* NaMgSb [P4/nmm]: rev-vdW-DF2 net magnetic moment 0.00 μB/formula unit
* hexagonal Bi1 C2 Ti3 [P63/mmc]: r2SCAN net magnetic moment 0.00 μB/formula unit
* tetragonal O1 P1 Ru1 Tm1 [P4/nmm]: HSE06 (remark: 4f moments left out) net magnetic moment 0.00 μB/formula unit
* monoclinic Sc7 Y3 [C2/m]: r2SCAN net magnetic moment 0.00 μB/formula unit